DFT results

We ran MS2 on CaZnAgGa in F-43m, No. 216 and found that its cell volume V (Z = 4) is 304.7 Å³ and its volume per atom is 19.05 Å³.